formula & symmetry & functional & result \\
\hline
Y3Ir2 & P-3m1 & r2SCAN & cell volume (Z = 1) 117.7 Å³; volume per atom 23.53 Å³ \\
SbAlNP & P2221 & PBEsol & cell volume V (8 atoms) 145.8 Å³ \\
InScO3 & Imma & HSE06 & volume of the unit cell 243.3 Å³; number of formula units Z 4 \\
UHfTa2C4 & P63/mmc & r2SCAN & unit cell volume 196.3 Å³; number of atoms in the cell 16 \\
LuTaO4 & Cmmm & optB88-vdW & conventional cell volume (12 atoms) 156.6 Å³ \\
B11 TiCu & - & SevenNet-0 (machine-learned potential) & volume of the conventional unit cell (4 atoms) 57.52 Å³ \\
LiWRuRh & F-43m & HSE06 & cell volume 213.0 Å³; number of formula units Z 4 \\
LaGdO3 & P2/c & SevenNet-0 (machine-learned potential) & unit cell volume (20 atoms) 310.3 Å³ \\
CuGa3As2Se2 & P-4m2 & PBEsol & cell volume 176.8 Å³; number of atoms in the cell 8 \\
Cd14SnSe16 & Cm & r2SCAN+rVV10 & volume of the unit cell (Z = 2) 1759 Å³ \\
Ga5InN6 & R3 & MACE-MPA-0 (machine-learned potential) & unit cell volume (hexagonal axes) 442.1 Å³; number of atoms in the cell 36 \\
Pb2GeCl6 & P212121 & r2SCAN+rVV10 & unit cell volume (36 atoms) 917.3 Å³ \\